DFT results

formula & space group & method & result \\
\hline
HgFeCl2 & C2/m & r²SCAN+U+rVV10 & electron mass within layers 1.4 m_e; electron density of states mass 3.0 m_e; effective density of conduction states at 300 K 1.3e+20 per cm³; distance to the next conduction band of its spin 0.99 eV; hole mass 0.75 m_e; hole mass within layers 0.50 m_e \\
LiTlHPO3 & C2 & r²SCAN+rVV10 & electron mass within layers 1.6 m_e; electron density of states mass 4.6 m_e; effective density of conduction states at 300 K 2.5e+20 per cm³; distance to the next conduction band 0.32 eV; hole mass 2.5 m_e; hole mass within layers 1.9 m_e \\